Calculated properties

K2PaF7 (space group C2/c)
functional: r2SCAN+rVV10
cell volume V: 593.6 Å³
number of formula units Z: 4

K2HfF6 (space group Fm-3m)
functional: r2SCAN meta-GGA
cell volume V (Z = 4): 615.6 Å³

MgSbTe2I (space group R-3m)
functional: r2SCAN+rVV10
cell volume V (hexagonal axes): 971.4 Å³
number of formula units Z: 6

L10 NiFe
functional: EAM (force field)
cell volume V: 20.64 Å³
number of atoms in the cell: 2

Sc5YO9 (space group P31m)
functional: DFT (PBEsol)
cell volume V: 168.3 Å³
number of atoms in the cell: 15

MoSi2-type OsAl2
functional: r2SCAN+D4
cell volume V: 82.14 Å³
number of formula units Z: 2
volume per atom: 13.69 Å³

SrMgAg2In2 (space group P-3m1)
functional: HSE06 hybrid DFT
cell volume V: 151.5 Å³
number of atoms in the cell: 6
volume per atom: 25.25 Å³

Ba4SbTe2Br (space group I4/mmm)
functional: OFR2
cell volume V (Z = 2): 660.2 Å³

Li6Zr2O7 (space group C2/c)
functional: HSE06 hybrid DFT
cell volume V: 621.0 Å³
number of formula units Z: 4

CSi7 (space group P-43m)
functional: DFT-LDA
cell volume V: 134.0 Å³
number of atoms in the cell: 8
volume per atom: 16.75 Å³

AuPF4 (space group Cmmm)
functional: PET-MAD-S 1.6+D3(BJ) (machine-learned potential)
cell volume V: 181.9 Å³
number of atoms in the cell: 12

Ba2HfS2Te2 (space group I4/mmm)
functional: DFT (PBEsol)
cell volume V (Z = 2): 422.7 Å³